DFT results

Calculations on BaTaO3 [P63/mmc] with SevenNet-l3i5 (machine-learned potential) yield a cell volume of 298.8 Å³, a number of atoms in the cell of 20 and a volume per atom of 14.94 Å³.
With r²SCAN, we obtain for HfTa4C5 [C2/m] a cell volume (Z = 2) of 226.8 Å³ and a volume per atom of 11.34 Å³.
With PET-MAD-S 1.6+D3(BJ) (machine-learned potential), we obtain for Cs3GaF6 [P-1] a cell volume (10 atoms) of 204.0 Å³.
With SCAN+rVV10, we obtain for AgZnInS3 [Cm] a cell volume (Z = 2) of 268.1 Å³.
Calculations on Cd2SSe [R-3m] with PET-OMAD-S (machine-learned potential) yield a cell volume (hexagonal axes) of 252.4 Å³ and a number of formula units Z of 3.
With r²SCAN+rVV10, we obtain for In3P2 [P-4m2] a cell volume of 515.0 Å³ and a number of atoms in the cell of 20.
Calculations on delafossite CuInO2 [R-3m] with PW91 yield a cell volume (hexagonal axes) of 173.1 Å³ and a number of atoms in the cell of 12.
With r²SCAN, we obtain for Ca2VO4Cl [Pbcm] a cell volume of 495.0 Å³ and a number of atoms in the cell of 32.